First-principles data

crystal; symmetry; system; theory; remark; result
diamond (C); -; substitutional Al; DFT-HSE06; shallow levels aren't counted; "highest stable charge 1 e; lowest stable charge -1 e"
anatase TiO2; I41/amd; Y on Ti's site next to Y on Ti's site; DFT-HSE06; "the host may rearrange around Y_Ti–Y_Ti(+2); shallow levels aren't counted"; highest stable charge 2 e